DFT results

- amorphous Ge34Se42Te24: r²SCAN+rVV10 (remark: a learned potential made the glass; this method failed its lab check; its conductivities tend to be low) AF thermal conductivity at 100 K 0.127 W/m·K, AF thermal conductivity at 150 K 0.134 W/m·K, AF thermal conductivity at 200 K 0.137 W/m·K, AF thermal conductivity at 250 K 0.139 W/m·K, AF thermal conductivity at 400 K 0.141 W/m·K, AF thermal conductivity at 500 K 0.141 W/m·K
- amorphous Si–N (58 at.% Si and 42 at.% N, 2.467 g/cc): r²SCAN+rVV10 (remark: a learned potential made the glass; this method failed its lab check; its conductivities tend to be low) AF thermal conductivity at 600 K 1.10 W/m·K
- amorphous As0.28Sb0.32S0.4: r²SCAN+rVV10 (remark: a learned potential made the glass; this method failed its lab check; its conductivities tend to be low) AF thermal conductivity at 600 K 0.176 W/m·K
- amorphous Ge30As21Se49: r²SCAN+rVV10 (remark: a learned potential made the glass; this method failed its lab check; its conductivities tend to be low) AF thermal conductivity at 100 K 0.152 W/m·K, AF thermal conductivity at 150 K 0.163 W/m·K, AF thermal conductivity at 200 K 0.167 W/m·K, AF thermal conductivity at 250 K 0.170 W/m·K, AF thermal conductivity at 400 K 0.172 W/m·K, AF thermal conductivity at 500 K 0.173 W/m·K
- amorphous Ge0.27As0.19Te0.54: r²SCAN+rVV10 (remark: a learned potential made the glass; this method failed its lab check; its conductivities tend to be low) AF thermal conductivity at 600 K 0.135 W/m·K
- amorphous Ge0.25Sb0.18S0.57: r²SCAN+rVV10 (remark: a learned potential made the glass; this method failed its lab check; its conductivities tend to be low) AF thermal conductivity at 600 K 0.193 W/m·K
- amorphous In0.05Ge0.09Sb0.23Se0.63: r²SCAN+rVV10 (remark: a learned potential made the glass; this method failed its lab check; its conductivities tend to be low) AF thermal conductivity at 100 K 0.142 W/m·K, AF thermal conductivity at 150 K 0.151 W/m·K, AF thermal conductivity at 200 K 0.155 W/m·K, AF thermal conductivity at 250 K 0.157 W/m·K, AF thermal conductivity at 400 K 0.159 W/m·K, AF thermal conductivity at 500 K 0.160 W/m·K
- amorphous Ge0.48Se0.52: r²SCAN+rVV10 (remark: a learned potential made the glass; this method failed its lab check; its conductivities tend to be low) AF thermal conductivity at 600 K 0.206 W/m·K